DFT results

InBrF in C2/m, #12 by vdW-DF -> unit cell volume 334.6 Å³, number of formula units Z 4, volume per atom 27.88 Å³
CaZn3Ge in I4mm by GGA-PBEsol -> unit cell volume 180.8 Å³, number of atoms in the cell 10
CdZn4S5 in I-4m2, #119 by DFT-LDA -> unit cell volume 393.0 Å³, number of formula units Z 2
Na2InNbO4 in I-42m, #121 by r2SCAN+D3(BJ) -> unit cell volume 256.1 Å³, number of atoms in the cell 16
BaSrTiSnO6 in F-43m, #216 by GGA-PBEsol -> unit cell volume 518.2 Å³, number of atoms in the cell 40
Lu2GaNbO6 in P21/c, #14 by r²SCAN -> unit cell volume 269.2 Å³, number of atoms in the cell 20, volume per atom 13.46 Å³
ordered Ga0.5Al0.5As0.25Sb0.75 in R3m, #160 by r²SCAN -> unit cell volume (hexagonal axes, 24 atoms) 659.5 Å³
TiV8W3 in P3m1, #156 by r²SCAN -> unit cell volume 170.2 Å³, number of atoms in the cell 12
YCu2Si2 in I4/mmm by r²SCAN -> unit cell volume 155.9 Å³, number of formula units Z 2, volume per atom 15.59 Å³
CaBeSe2 in Cm, #8 by PET-OMAD-S (machine-learned potential) -> unit cell volume 359.4 Å³, number of formula units Z 4
Pt2Cu3Ag2 in R3m, #160 by PET-OMAD-S (machine-learned potential) -> unit cell volume (hexagonal axes, 21 atoms) 294.6 Å³
PtFeNi6 in Fm-3m, #225 by GGA-PBEsol -> unit cell volume (32 atoms) 358.1 Å³
La2Lu2Ge2O in I4/mmm, #139 by SevenNet-l3i5 (machine-learned potential) -> unit cell volume 327.9 Å³, number of formula units Z 2, volume per atom 23.43 Å³
Ta3VO10 in Pm, #6 by GGA-PBE -> unit cell volume (Z = 1) 191.1 Å³, volume per atom 13.65 Å³
Sr2Pt3ZnAl4 in P-4m2, #115 by r²SCAN -> unit cell volume 199.0 Å³, number of atoms in the cell 10
TiMo2RuN4 in P-3m1 by GGA-PBEsol -> unit cell volume (Z = 1) 77.41 Å³